With r²SCAN, we obtain for Na₂Au₂Ba₂TeSe₃ (P1, #1) a unit cell volume of 315.0 Å³ and a number of formula units Z of 1.
Calculations on KBiSn₂O₆ (P4mm, #99) with HSE06 yield a unit cell volume (10 atoms) of 136.5 Å³.
Calculations on cinnabar (HgS) (P3221) with r2SCAN+rVV10 yield a unit cell volume of 142.9 Å³ and a number of atoms in the cell of 6.
With r²SCAN, we obtain for CrRh₆Pd (P4/mmm, #123) a unit cell volume of 110.2 Å³ and a number of formula units Z of 1.
With PBE, we obtain for NiAs-type titanium(II) sulfide a unit cell volume (4 atoms) of 59.44 Å³ and a volume per atom of 14.86 Å³.
With r²SCAN, we obtain for BiO2 (C2/c) a unit cell volume (24 atoms) of 343.0 Å³.
Calculations on CuCN (P6mm) with optB88-vdW yield a unit cell volume (Z = 1) of 45.18 Å³.
With PBEsol, we obtain for Fe₃Pt₂Pd₃ (P4̄m2, #115) a unit cell volume (Z = 1) of 109.8 Å³ and a volume per atom of 13.72 Å³.